{"formula": "Ti₃W₂MoB₄", "sg": "No. 38", "xc": "r²SCAN", "bulk modulus B0 [GPa]": 265}